DFT results

| crystal | space group | case | functional | remark | result |
|---|---|---|---|---|---|
| Ra₂ZnPuO₆ | Fm3̄m | - | r²SCAN | - | m*_DOS (electrons) 12 m_e; effective DOS N_c (T = 300 K) 1.1e+21 cm^-3; energy offset of the next same-spin conduction band 0.00 eV; hole effective mass 6.3 m_e; valence band DOS mass 5.7 m_e; N_v at 300 K 3.4e+20 cm^-3 |
| VRh3 | Pm-3m | - | r²SCAN | - | phonon contribution to the Helmholtz free energy (T = 50 K) 33 meV/atom; phonon contribution to the Helmholtz free energy (T = 100 K) 30 meV/atom; phonon contribution to the Helmholtz free energy (T = 200 K) 14 meV/atom; phonon contribution to the Helmholtz free energy (T = 298 K) -12 meV/atom; phonon contribution to the Helmholtz free energy (T = 600 K) -137 meV/atom; phonon contribution to the Helmholtz free energy (T = 1000 K) -362 meV/atom |
| Ca₄Ag₂ZnGa | R3̄m | (112̄0) slab, 5.1 Å thick film | GGA-PBEsol | - | surface energy σ 0.69 J m-2 |
| SrRhIrO6 | P312 | - | r²SCAN | - | formation energy from the elements -1.39 eV atom⁻¹ |
| Sr3Ni2Ir7 | R-3m | - | r²SCAN | - | plasma frequency 3.39 eV; √⟨v_F²⟩ 3.15 ×10⁵ m/s; ρ·λ 14.6 ×10⁻¹⁶ Ω m²; lowest free-carrier plasma energy 2.68 eV; maximum plasma frequency 3.69 eV; resistivity–mean free path product along the best axis 12.8 ×10⁻¹⁶ Ω m² |
| Cu₄ZnAl₃ | Pmma | - | r²SCAN | - | DOS at the Fermi level 0.19 per eV per atom |
| Y₃Co₂Al₅ | P4/mbm | - | r²SCAN | - | DOS at the Fermi level 0.58 per eV per atom |
| Mg₈Sn | I4/mmm | - | r²SCAN | - | mean Bader charge on magnesium atoms 0.40 e; mean Bader charge on tin atoms -3.22 e |
| C₁₂H₁₄MoO₃Si | P1̄ | - | r2SCAN+rVV10 | - | electron effective mass along a direction 13° from [100] 2.6 m_e; electron effective mass at 16° from the normal to the ac plane 7.5 m_e; electron effective mass at 6° from c* 34 m_e |
| Sc₃Ni₂Ag₃ | P6̄2m | - | r²SCAN | - | hyperbolic spectral bandwidth Δ(ħω) 0.00 eV; mean interband ε″ (800–2500 nm) 36 |
| YbP₂O₆ | Cc | - | r²SCAN | - | formation energy from the elements -2.67 eV atom⁻¹ |
| Ba₃PdAl₁₀O₂₀ | C2/m | - | r²SCAN | - | energy above the convex hull 0.0 meV/atom; E_coh 6.12 eV atom⁻¹; mass density 4.35 g/cm^3 |
| Fe2GeAs | P-6m2 | - | r²SCAN | - | formation energy from the elements 0.00 eV atom⁻¹ |
| Ga₄NP₃ | P3m1 | - | GGA-PBEsol | - | calculated energy gap between occupied and unoccupied states 0.000 eV |
| Sr₂CuZn₂P₃ | P6₃/mmc | - | r2SCAN with spin–orbit coupling | The undoped crystal's own electrons and holes change the coefficient by 10 μV/K or more up to 10¹⁹ per cm³ at 600 K and up to 10²⁰ at 900 K, and the second set's often at heavier doping and lower temperature too. Those values hang on the gap, and on giving electrons and holes the same relaxation time. r2SCAN usually makes a gap too narrow. HSE06 gives these bands a gap of 0.81 eV | intrinsic S at 300 K 94 μV/K |
| La₂Pd₃Al₄Ge | P4̄m2 | - | r²SCAN | - | interband ε_2 at 3 eV 7.8; interband ε_2 at 5 eV 7.6 |